Simulation summary

| crystal | symmetry | theory | result |
|---|---|---|---|
| MgNiTi3SnO10 | P-1, #2 | HSE06 | unit-cell volume 373.1 Å³; number of formula units Z 2 |
| K2AlInTe4 | I-42m, #121 | PET-OMAD-S (machine-learned potential) | unit-cell volume 515.2 Å³; number of formula units Z 2 |
| RbLi2Br2Cl | Imm2, #44 | r²SCAN | unit-cell volume (Z = 2) 312.8 Å³; volume per atom 26.07 Å³ |
| GeSb2Se4 | I-4m2 | PET-OMAD-S (machine-learned potential) | unit-cell volume 353.8 Å³; number of atoms in the cell 14; volume per atom 25.27 Å³ |
| Sn2GeSiO8 | Pm, #6 | SevenNet-0 (machine-learned potential) | unit-cell volume 128.3 Å³; number of atoms in the cell 12 |
| LaY2TiO6 | P3m1, #156 | PBEsol | unit-cell volume 129.4 Å³; number of atoms in the cell 10 |
| MgZn2O3 | Cc, #9 | PBEsol | unit-cell volume (Z = 4) 284.5 Å³ |
| Cu2GaAl2 | P-3m1, #164 | SevenNet-l3i5 (machine-learned potential) | unit-cell volume (Z = 1) 75.73 Å³ |
| Ta2CN | Pmma, #51 | PBE | unit-cell volume 177.4 Å³; number of atoms in the cell 16 |
| NaZnAlN2 | P21/m, #11 | r²SCANh | unit-cell volume 118.6 Å³; number of atoms in the cell 10 |
| half-Heusler ZrIrSb | - | PBEsol | unit-cell volume 248.9 Å³; number of atoms in the cell 12 |
| Na2GaI3 | C2/c | r²SCAN | unit-cell volume 827.3 Å³; number of formula units Z 4 |
| CsErS2 | R-3m, #166 | HSE06 | unit-cell volume (hexagonal axes, Z = 3) 344.6 Å³ |
| CuBeSi3As5 | P1, #1 | r²SCAN | unit-cell volume (Z = 1) 198.7 Å³ |
| Pb2GeSn | P-4m2 | SCAN | unit-cell volume (4 atoms) 139.4 Å³; volume per atom 34.86 Å³ |
| Lu3InN4 | Cmmm | PET-MAD-S 1.6 (machine-learned potential) | unit-cell volume 207.9 Å³; number of formula units Z 2 |
| Hf3TaRh2 | P4/mmm, #123 | rev-vdW-DF2 | unit-cell volume (6 atoms) 107.4 Å³ |
| Swarts reagent | P4/mbm, #127 | r²SCAN+D4 | unit-cell volume 344.5 Å³; number of atoms in the cell 16 |
| ScCoAgZn | Imm2, #44 | HSE06 | unit-cell volume 131.2 Å³; number of formula units Z 2 |
| δ-titanium(II) hydride | - | PBE | unit-cell volume 86.49 Å³; number of formula units Z 4 |
| elemental lead | Fm-3m, #225 | SCAN | unit-cell volume 123.5 Å³; number of atoms in the cell 4 |
| ThCoSi | Immm, #71 | PBE | unit-cell volume 231.4 Å³; number of formula units Z 4; volume per atom 19.28 Å³ |
| TaNbC2 | P-6m2, #187 | r²SCAN+SOC | unit-cell volume 52.37 Å³; number of formula units Z 1 |
| Ta2SiC | P63/mmc, #194 | PET-OMAD-S (machine-learned potential) | unit-cell volume (Z = 2) 108.4 Å³; volume per atom 13.55 Å³ |
| skutterudite cobalt triantimonide | - | r²SCAN+D4 | unit-cell volume 734.1 Å³; number of formula units Z 8 |
| DyScGe | I4/mmm, #139 | r²SCAN | unit-cell volume 277.3 Å³; number of atoms in the cell 12 |
| ZrPtS2Se2 | P-3m1 | HSE06+D3(BJ) | unit-cell volume 125.2 Å³; number of atoms in the cell 6 |
| BaAu2SiSe4 | I222, #23 | r²SCAN | unit-cell volume 445.6 Å³; number of atoms in the cell 16 |
| K2SCl4I2 | I4/mmm | r²SCAN | unit-cell volume 552.1 Å³; number of atoms in the cell 18 |
| BeHg2Zn2S5 | R3m, #160 | r²SCAN | unit-cell volume (hexagonal axes) 626.1 Å³; number of atoms in the cell 30; volume per atom 20.87 Å³ |
| LiZnPTe4 | I-4, #82 | PBEsol | unit-cell volume (Z = 2) 421.7 Å³ |
| PtGeTe | Pca21, #29 | r²SCAN+rVV10 | unit-cell volume (Z = 4) 247.6 Å³ |